Computed values

| Formula | Symmetry | Method | Remark | Result |
|---|---|---|---|---|
| Zn₂Pb₂SeS₃ | Pm | OFR2 | - | unit cell volume 193.1 Å³; number of formula units Z 1 |
| Ti2Se3 | R-3c | PBEsol | - | volume of the unit cell (hexagonal axes, Z = 6) 593.0 Å³ |
| NaRhS₂ | P3̄m1 | r2SCAN | - | unit-cell volume 70.97 Å³; number of formula units Z 1 |
| HfTiNb₂N₄ | Pmm2 | PBEsol | - | unit cell volume (8 atoms) 83.58 Å³ |
| V₂BC | Cmcm | r2SCAN | - | conventional cell volume (16 atoms) 145.6 Å³ |
| ScGaO₃ | R3c | PBE | - | unit cell volume (hexagonal axes) 329.2 Å³; number of formula units Z 6 |
| MnTe | P6₃/mmc | PET-OMat-S (machine-learned potential) | not the ground state | unit-cell volume 93.02 Å³; number of atoms in the cell 4 |
| HfZr₂Se₆ | P3̄1m | rVV10 | - | unit cell volume 233.5 Å³; number of atoms in the cell 9; volume per atom 25.94 Å³ |
| Al₃PAsSb | P3m1 | PBEsol | - | conventional cell volume 144.3 Å³; number of atoms in the cell 6; volume per atom 24.06 Å³ |
| NaKH₂ | R3m | LDA | - | unit cell volume (hexagonal axes) 199.8 Å³; number of formula units Z 3 |
| CsBaZn[B(OH)₄]F₄ | I4̄ | r2SCAN | - | volume of the unit cell (Z = 2) 440.6 Å³ |
| Zn₆Ge₃Se₅S₇ | P1 | r2SCAN | - | volume of the conventional unit cell (21 atoms) 466.4 Å³; volume per atom 22.21 Å³ |
| NbZr₂TiO₈ | P4̄m2 | MACE-MPA-0 (machine-learned potential) | - | unit-cell volume (Z = 1) 134.1 Å³ |
| PbMg₁₅Nb₃₂O₉₆ | C2 | r2SCAN | - | unit cell volume (Z = 2) 3318 Å³ |
| Mn₃Fe₂ | R3̄m | r2SCAN | - | conventional cell volume (hexagonal axes, 15 atoms) 202.7 Å³ |
| SrO₂ | I4/mmm | PET-OMat-S (machine-learned potential) | - | unit cell volume 87.18 Å³; number of atoms in the cell 6; volume per atom 14.53 Å³ |
| Ti₈NH₂ | P3̄m1 | r2SCAN | - | conventional cell volume (Z = 1) 148.2 Å³ |
| ZnTeO3 | R-3 | r²SCAN+rVV10 | - | unit cell volume (hexagonal axes, 30 atoms) 439.2 Å³ |
| GaAlNAs | P3m1 | PBEsol | - | volume of the conventional unit cell (4 atoms) 64.23 Å³ |
| V3ReW2P6 | P-31m | SOGGA | - | unit cell volume 159.5 Å³; number of atoms in the cell 12 |
| SrZrO₃ | C2/c | r2SCAN | - | unit cell volume 622.8 Å³; number of atoms in the cell 40 |
| CaYPuO₆ | P3̄1c | r2SCAN | - | cell volume V 266.0 Å³; number of formula units Z 2 |
| Hf3ZrTa2N6 | C2 | PBE | - | unit cell volume 273.6 Å³; number of atoms in the cell 24; volume per atom 11.40 Å³ |
| CaHf₆C₅Bi₂ | R3̄m | r2SCAN | - | unit cell volume (hexagonal axes) 688.4 Å³; number of formula units Z 3 |